Crystal  Symmetry  Case  experiment  Method  Result
t-hafnium dioxide  -  (001) biaxial strain, ε = -2.4%  unstrained HfO2 (monoclinic, P21/c): band gap 5.8 eV  hybrid DFT (HSE06)  computed VBM–CBM gap 6.4 eV
tetragonal Sr₄AuZn  No. 123  -  -  DFT (r2SCAN)  mean Bader atomic volume of strontium 29.7 Å^3; mean Bader atomic volume of gold 48.2 Å^3; mean Bader atomic volume of zinc 52.4 Å^3
monoclinic Cs₂Zn₄V₄O₁₅  No. 15  -  -  DFT (r2SCAN)  DOS effective mass md* of the conduction band 15 m_e; effective conduction band density of states (300 K) 1.5e+21 cm⁻³; spacing of the two lowest CBs 0.00 eV; effective mass of holes 10 m_e; hole DOS mass mdh 12 m_e; effective density of states in the valence band at room temperature 9.9e+20 cm⁻³
trigonal K₃LiPu₂O₉  No. 164  -  -  hybrid DFT (HSE06)  computed minimum direct band gap 2.71 eV
Rb2CdO2  Ibam  -  -  DFT (LDA)  formation energy from the elements -1.2 eV per atom
cubic Ta₂Os₆B  No. 225  -  -  DFT (r2SCAN)  net magnetic moment μ 0.0 μ_B/atom
LaAsO3  P21/m  at 300 K  -  DFT (r2SCAN)  a-axis lattice thermal conductivity of a single 100 nm grain 2.2 W/(m·K); κL along b in a single 100 nm grain 1.9 W/(m·K); lattice thermal conductivity κL of an individual 100 nm crystallite along the c axis 1.6 W/(m·K)
tetragonal ZrMo  No. 129  -  -  HSE03  electronic DOS in a window of about ±0.2 eV centered on the Fermi energy 0.877 states/eV per atom
Li3SmS3  R-3  -  -  DFT (r2SCAN)  average volume per atom 20 Å3/atom
YScO2Te  P21/m  at 600 K  -  DFT (r2SCAN)  frequency ω at which the normalized cumulative κL of 100 nm grains reaches 50% 77 cm^-1; frequency ω at which the normalized cumulative κL of 100 nm grains reaches 90% 389 cm^-1
C8H10CuN8O6  P-1  -  -  r2SCAN+rVV10  distance to the convex hull 399 meV atom⁻¹; E_coh per atom 4.58 eV per atom; volumetric mass density 1.96 g cm⁻³
YMg4Ag  P-62m  -  -  DFT (r2SCAN)  formation energy from the elements -0.2 eV per atom